Simulation summary

## copper manganese vanadium oxide (CuMnVO4) in Cmcm
r2SCAN+U+rVV10 results
mean linear thermal expansion at 300 K in the full quasi-harmonic approximation by r2SCAN+U: 11.2 10⁻⁶/K
share of the positive part of the expansion at 300 K that modes with a negative Grüneisen parameter cancel, by r2SCAN+U: 1 %